Calculated properties

Compound; Space group; Method; Result; experiment
monoclinic Cr3AgO8; C2/m; HSE06; "ε_∞ 4.78; n 2.19; Δn 0.220; reflectance R (hν < E_g) 0.139; electronic polarizability 21.3 Å³ per formula unit"; -
rhombohedral CdMgO2; R-3m; HSE06; "ε_∞ 3.98; n 1.99; Δn 0.032; reflectance R (hν < E_g) 0.110; electronic polarizability 5.32 Å³ per formula unit"; -
monoclinic CuCaBaO3; C2/m; HSE06; "ε_∞ 4.42; n 2.10; Δn 0.309; reflectance R (hν < E_g) 0.126; electronic polarizability 11.1 Å³ per formula unit"; -
monoclinic Al4Mn13Sb2Si2O28; C2/m; r²SCAN+U and HSE06; "ε_∞ 3.50; ionic contribution to the dielectric constant 6.92; n 1.87; Δn 0.039; reflectance R (hν < E_g) 0.092; electronic polarizability 61.9 Å³ per formula unit"; refractive index 1.92 (katoptrite, single crystal, at 589 nm, least principal value)
monoclinic Ag2YSbSe4; P2/m; r2SCAN; "ε_∞ 14.4; ionic contribution to the dielectric constant 93.0; n 3.80; Δn 0.492; reflectance R (hν < E_g) 0.340; electronic polarizability 37.5 Å³ per formula unit"; -
rhombohedral Rb2ZrI6O18; R-3; r2SCAN; "ε_∞ 3.74; ionic contribution to the dielectric constant 10.1; n 1.93; Δn 0.015; reflectance R (hν < E_g) 0.101; electronic polarizability 51.6 Å³ per formula unit"; -
orthorhombic C6H6CuN5; Pmmn; HSE06; "ε_∞ 2.66; n 1.63; Δn 0.161; reflectance R (hν < E_g) 0.058; electronic polarizability 17.6 Å³ per formula unit"; -
Rb2Zr3OF12; R-3m; r2SCAN; "ε_∞ 2.51; ionic contribution to the dielectric constant 7.45; n 1.58; Δn 0.029; reflectance R (hν < E_g) 0.051; electronic polarizability 20.6 Å³ per formula unit"; -
rhombohedral Tm(HCO2)3; R3m; HSE06; "ε_∞ 2.88; n 1.70; Δn 0.017; reflectance R (hν < E_g) 0.067; electronic polarizability 10.9 Å³ per formula unit"; -
Cu2MgSn3S8; R-3m; r2SCAN; "ε_∞ 8.94; ionic contribution to the dielectric constant 5.42; n 2.99; Δn 0.128; reflectance R (hν < E_g) 0.249; electronic polarizability 49.3 Å³ per formula unit"; -
monoclinic BiAg2LaS4; P2/m; HSE06; "ε_∞ 9.48; n 3.08; Δn 0.349; reflectance R (hν < E_g) 0.260; electronic polarizability 32.3 Å³ per formula unit"; -
monoclinic Mg2TeSe; Cm; r²SCAN and r²SCAN+rVV10; "ε_∞ 4.67; ionic contribution to the dielectric constant 2.38; n 2.16; Δn 0.003; reflectance R (hν < E_g) 0.135; electronic polarizability 15.5 Å³ per formula unit"; -
rhombohedral Sc4Sr3O9; R3; HSE06; "ε_∞ 3.73; n 1.93; Δn 0.038; reflectance R (hν < E_g) 0.101; electronic polarizability 24.9 Å³ per formula unit"; -
rhombohedral BaMgSe2O8; R-3; r2SCAN; "ε_∞ 2.91; ionic contribution to the dielectric constant 5.30; n 1.71; Δn 0.048; reflectance R (hν < E_g) 0.068; electronic polarizability 15.3 Å³ per formula unit"; -
triclinic TiAgF6; P-1; r²SCAN and HSE06; "ε_∞ 2.73; ionic contribution to the dielectric constant 6.45; n 1.65; Δn 0.172; reflectance R (hν < E_g) 0.060; electronic polarizability 9.66 Å³ per formula unit"; -
monoclinic Np2BrF6; C2/m; r²SCAN shifted to the HSE06 gap; "ε_∞ 21.3; real refractive index (589 nm) 1.75; birefringence in the long-wavelength limit 5.791; birefringence at 589 nm 0.418; lowest photon energy with direct absorption coefficient α_dir ≥ 1 μm⁻¹ 0.33 eV; calculated absorption onset relative to the band gap 0.07 eV"; -